compound, symmetry, method, result
portlandite Ca(OH)₂, -, GW (G0W0 from r2SCAN), computed E_g (direct) 7.63 eV; Z_VBM 0.79; quasiparticle residue at the bottom of the conduction band 0.87
Ca₂Mo₃O₈, P1̄, r2SCAN+U, computed E_g (direct) 1.61 eV
BaCeI₆, P3̄1c, HSE, computed E_g (direct) 1.84 eV; computed E_g^SOC 1.53 eV
Ag₂MgSiTe₄, I4̄, HSE, computed E_g (direct) 1.77 eV; computed E_g^SOC 1.55 eV